When ZnAl2S4 in Fd-3m is calculated with HSE06+D3, the total moment μ_tot is 0.00 μB per formula unit. When Mn2LaSrO6 in #44 is calculated with r2SCAN+U, the total moment μ_tot is 7.0 μB per formula unit. We ran r2SCAN on Sc8ON7 in #225 and found that its total moment μ_tot is 0.00 μB per formula unit. We ran r2SCAN+rVV10 on FeMn2SbO6 in #146 and found that its total moment μ_tot is 5.0 μB per formula unit. When WV2TaO8 in #35 is calculated with r2SCAN (remark: not the ground state), the total moment μ_tot is 5.00 μB per formula unit. When rhombohedral GeTe is calculated with rev-vdW-DF2, the total moment μ_tot is 0.00 μB per formula unit. We ran r2SCAN on Ti4La2BaNa2O13 in #139 and found that its total moment μ_tot is 0.00 μB per formula unit. We ran r2SCAN on Sr4VTaO8 in Cmmm and found that its total moment μ_tot is 0.00 μB per formula unit. When TiBaTe3 in #36 is calculated with r2SCAN, the total moment μ_tot is 0.00 μB per formula unit. We ran r2SCAN on zinc-blende SnSi and found that its total moment μ_tot is 0.00 μB per formula unit. When Zn7Ni8SnO16 in R-3m is calculated with HSE06, the total moment μ_tot is 0.00 μB per formula unit. When Ba6ScCrB6O18 in #148 is calculated with HSE06 (remark: the magnetic order is undecided), the total moment μ_tot is 3.00 μB per formula unit. When Ho2NiPd2Sb2 in P-4m2 is calculated with PBEsol (remark: 4f moments left out), the total moment μ_tot is 0.00 μB per formula unit. When Cu2Co in #164 is calculated with r2SCAN, the total moment μ_tot is 1.79 μB per formula unit. When Cr2MnFeP4 in Cc is calculated with r2SCAN, the total moment μ_tot is 6.83 μB per formula unit. We ran r2SCAN on Zr7LaNaO16 in #146 and found that its total moment μ_tot is 0.00 μB per formula unit. We ran r2SCAN on Mn2Ru4SiGe in P4/mmm (remark: another spin order may be lower) and found that its total moment μ_tot is 6.13 μB per formula unit. We ran r2SCAN on Al8In3LuP12 in #1 and found that its total moment μ_tot is 0.00 μB per formula unit. When MnPt2Co3 in C2/m is calculated with r2SCAN+rVV10 (remark: another spin order may be lower), the total moment μ_tot is 10.50 μB per formula unit. When IrTaGe in #62 is calculated with PBE, the total moment μ_tot is 0.00 μB per formula unit. When Fe5Co5Al6Si4 in I-4 is calculated with PBEsol, the total moment μ_tot is 0.00 μB per formula unit. When Pd2Co in #12 is calculated with r2SCAN, the total moment μ_tot is 2.71 μB per formula unit. When VBe2CsF8 in #148 is calculated with r2SCAN+U, the total moment μ_tot is 2.00 μB per formula unit. When Sc3BiSe6 in #12 is calculated with HSE06, the total moment μ_tot is 0.00 μB per formula unit. We ran r2SCAN on PdKCl3 in #62 and found that its total moment μ_tot is 0.00 μB per formula unit. We ran r2SCAN on Co4MoTa in #164 and found that its total moment μ_tot is 7.18 μB per formula unit. When YSn2 in Cmcm is calculated with PBEsol, the total moment μ_tot is 0.00 μB per formula unit. When Mo4GeSn3 in #215 is calculated with TM (remark: another spin order may be lower), the total moment μ_tot is 7.96 μB per formula unit. When Be3Ta in #166 is calculated with PBE, the total moment μ_tot is 0.00 μB per formula unit. When Sn5Ni6Er3 in #71 is calculated with r2SCAN (remark: 4f moments left out), the total moment μ_tot is 0.00 μB per formula unit. We ran r2SCAN on PtPd2H2 in #139 and found that its total moment μ_tot is 0.00 μB per formula unit. When Ni3SbAs in #38 is calculated with r2SCAN, the total moment μ_tot is 0.00 μB per formula unit.